DFT results

| Compound | Symmetry | Theory | Distance to the convex hull [meV per atom] | Cohesive energy (E_coh) [eV per atom] | Electronic DOS g(EF) [per eV per atom] | Bare Sommerfeld coefficient [mJ/(mol K²)] | Mass per unit volume [g/cm³] |
|---|---|---|---|---|---|---|---|
| Y2Fe2Ge2C | C2/m | r2SCAN | 0.0 | 5.29 | 0.29 | 4.69 | 6.38 |